DFT results

Hf2W2S3Te5 (space group Pm) was studied in rev-vdW-DF2, where its unit cell volume equals 289.1 Å³ and its number of formula units Z equals 1.
Within MACE-MPA-0 (machine-learned potential), RuNbZrN3 (space group P6322) is found to have a conventional cell volume of 131.4 Å³ and a number of formula units Z of 2.
Within DFT (r2SCAN), LiMnCrF6 (space group R3) is found to have a unit cell volume (hexagonal axes, 27 atoms) of 321.6 Å³ and a volume per atom of 11.91 Å³.
Ti9Sn4O26 (space group C2/m) was studied in B3LYP, where its unit cell volume equals 935.2 Å³ and its number of formula units Z equals 2.